Calculations on P21/c HfO2(11-1) on P21/c La2SiO5(010) with r2SCAN+rVV10 with HSE06 band edges yield a valence offset (film less substrate) of 0.181 eV and a conduction offset (film less substrate) of -0.396 eV.
With PET-OMat-S (machine-learned potential), we obtain for the point defect As_{Te} (next to 3 Cd and 1 Hg) in ordered Mg0.2Cd0.2Hg0.6Te (#8) (1 in every 15 substituted) a substitution energy of 1.13 eV.
With DFT-r2SCAN, we obtain for CsY3F10 (#225) an energy of formation of -4.29 eV/atom.
With r2SCAN+rVV10, we obtain for Cs3Ho2TmTe6 (C2/m) a nearest neighbours (Tm–Te) of 3.06 Å, a nearest neighbours (Ho–Te) of 3.08 Å and a nearest neighbours (Cs–Te) of 3.76 Å.